Within PBEsol, Mn6Al2GaB6 (C2/m) (remark: another spin order may be lower) is found to have a total spin moment per formula unit of 2.09 μB. rhombohedral Li2 O6 Si1 Te1 (R3) was studied in r²SCAN, where its net moment per formula unit equals 0.00 μB. Within r²SCAN, monoclinic Cl₂·2H₂O (P2₁/c) is found to have a magnetic moment of 0.00 μB/formula unit. Within PBEsol+SOC, tetragonal Ag1 Cr1 Pd2 (P4/mmm) (remark: other calculations of this phase find no net moment) is found to have a magnetic moment of 3.41 μB per formula unit. Within r²SCAN, Mn7ThO12 (Im-3) (remark: the magnetic order is undecided) is found to have a total magnetic moment of 29.0 μB/formula unit. cubic indium bismuthide (InBi) (Fm3̄m) was studied in r²SCAN, where its M_tot equals 0.00 μB per formula unit. CaLa3Mg5 (P4/nmm) was studied in r²SCAN (remark: the magnetic order is undecided), where its M_tot equals 0.15 μB per formula unit. rhombohedral Gd1 Rb1 Te2 (R3̄m) was studied in r2SCAN+rVV10, where its net magnetic moment equals 0.00 μB per formula unit. cubic Cr3 Fe4 O12 Sr1 (Im3̄) was studied in r²SCAN (remark: another spin order may be lower), where its total magnetic moment equals 10.0 μB per formula unit. Within r²SCAN, PdPtB (P212121) is found to have a magnetic moment of 0.00 μB per formula unit. tetragonal Ni2 Sn1 Tb2 (P4/mbm) was studied in r2SCAN+rVV10 (remark: 4f moments left out), where its magnetic moment equals 0.00 μB/formula unit. tetragonal Pd4 Rb2 Se17 U6 (P4/mnc) was studied in r2SCAN+rVV10, where its total spin moment equals 12.00 μB/formula unit. kappa-phase Hf₉Re₄Co was studied in r²SCAN, where its net magnetic moment equals 0.00 μB/formula unit. Within r2SCAN+rVV10, Cu3Au2 (I4/mmm) is found to have a total magnetic moment per formula unit of 0.00 μB. Within HSEsol, cubic lutetium oxybromide (LuOBr) (P2₁3) is found to have a total spin moment of 0.00 μB per formula unit. U2BiN2 (I4/mmm) was studied in HISS, where its magnetic moment equals 3.80 μB per formula unit. orthorhombic Ca2 Cr2 Mg1 O7 (Cmc2₁) was studied in PBE+U (remark: another spin order may be lower), where its magnetic moment equals 4.00 μB/formula unit. orthorhombic Hf1 K2 Sb2 (Ibam) was studied in r²SCAN, where its magnetic moment equals 0.00 μB/formula unit. orthorhombic Ga1 Ge1 Rh1 Yb1 (Pnma) was studied in r²SCAN, where its net magnetic moment equals 0.00 μB/formula unit. Within r2SCAN+rVV10, orthorhombic sodium nitrate (NaNO₃) (Pnma) is found to have a net magnetic moment of 0.00 μB/formula unit. MnNiAlSi (F-43m) was studied in PBEsol, where its net moment per formula unit equals 0.25 μB. wurtzite LiBr (P63mc) was studied in r²SCAN, where its magnetic moment per formula unit equals 0.00 μB. green phase BaYb₂CuO₅ was studied in HSE06+D3, where its net magnetic moment equals 3.00 μB per formula unit. rhombohedral Co6 Fe2 Ni1 Sc3 (R3̄m) was studied in r²SCAN (remark: another spin order may be lower), where its magnetic moment per formula unit equals 12.90 μB. Within r2SCAN+U, orthorhombic B1 Nb1 Ni2 O6 (Pnma) is found to have a total magnetic moment per formula unit of 0.00 μ_B. SrGa2GeN4 (Pc) was studied in r²SCAN, where its net magnetic moment equals 0.00 μB per formula unit. tetragonal Ca2 Ga3 Mn1 Pt4 (P4̄m2) was studied in r²SCAN, where its total magnetic moment per formula unit equals 0.00 μ_B. Within SCAN, pyrochlore ytterbium titanate is found to have a total magnetic moment per formula unit of 2.00 μ_B. rhombohedral Al7 Co13 Ga6 (R3̄) was studied in PBE (remark: another spin order may be lower), where its magnetic moment per formula unit equals 7.57 μB. Within r²SCAN, monoclinic Sc1 Te6 Tm3 (C2/m) (remark: 4f moments left out) is found to have a magnetic moment of 0.00 μB per formula unit. rhombohedral Al15 As15 Ge2 S16 Zn16 (R3m) was studied in r2SCANh, where its total spin moment per formula unit equals 0.00 μB. Within r²SCAN, monoclinic Ag2 Ba8 Ga1 (C2/m) is found to have a total spin moment of 0.2 μB per formula unit.